Calculated properties

According to r2SCAN, TaMoW2 [P4/mmm] has a density of states N(E) averaged over approximately E_F ± 0.2 eV of 0.352 states/eV per atom, a VRH shear modulus G of 124.5 GPa, a Young's modulus (Voigt–Reuss–Hill average) of 325.0 GPa, an elastic stiffness constant C11 of 437.3 GPa, an elastic stiffness constant C12 of 223.7 GPa and an elastic stiffness constant C13 of 175.8 GPa.
At the r2SCAN level, layered perovskite Rb₂MgF₄ shows a centroid of the occupied Rb p-projected density of states of -6.91 eV.
At the PET-MAD-S 1.6 (machine-learned potential) level, GeSiC₂ [P-4m2, tetragonal] ([001] axis strained by +1%, remaining dimensions unchanged) shows a strain-induced change in total energy of 1.230 meV atom⁻¹ and a uniaxial stress (+ tensile, − compressive) of 3.471 GPa.
At the GFN1-xTB (tight binding) level, zinc-blende boron nitride shows an energy difference ΔE with respect to the wurtzite phase of -23.74 meV atom⁻¹.
According to PBE, MgCd₃Zn₄O₈ [P3m1, trigonal] ((0001) biaxial strain, ε = +2.25%) has a perpendicular strain ε_⊥ along the (0001) normal of -2.082 %.
According to PBE, CaF₂ (calcium fluoride) [Fm-3m, cubic] has a K_0 of 78 GPa. In experiments on it, the bulk modulus is 83 GPa (fluorite).
According to r2SCAN, CaTi₂S₄ [P-1, triclinic] has a volumetric mass density of 3.08 g cm⁻³, a signed distance to the hull of all other phases (positive above) of 52 meV atom⁻¹, a crystal binding energy relative to isolated atoms of 5.15 eV per atom and a density of states at the Fermi energy of 0.20 per eV per atom.
According to r2SCAN+rVV10, VTcCl₆ [C2, monoclinic] has a net magnetization of 0.00 μB per atom.
According to PBEsol, C11b HfPd₂ has a density of states N(E) averaged over approximately E_F ± 0.2 eV of 0.622 states/eV per atom, a ⟨v_F⟩ of 4.294 10⁵ m/s, a VRH shear modulus G of 42.51 GPa, a Young's modulus (Voigt–Reuss–Hill average) of 118.3 GPa, an elastic stiffness constant C11 of 206.1 GPa and an elastic stiffness constant C12 of 195.9 GPa.
At the PBE level, ThMnNiGe₂ [I-4m2, tetragonal] shows a largest local moment of 2.97 μB, a magnetization of 0.46 T, a magnitude of the spin polarization at the Fermi level of 31 % and a ferromagnetic stabilization energy relative to the lowest competing magnetic order of 44 meV per magnetic atom.
At the PBEsol level, cubic cadmium telluride shows a directional harmonic mean hole mass ⟨1/m_h*⟩⁻¹ of 0.136 m_0. When it is measured, the hole mass is 0.66 m_e (zincblende).
At the PBEsol level, MgZnO₂ [R3m, rhombohedral] shows a lowest optical phonon frequency at Γ (imaginary shown as negative) of 115.0 cm^-1.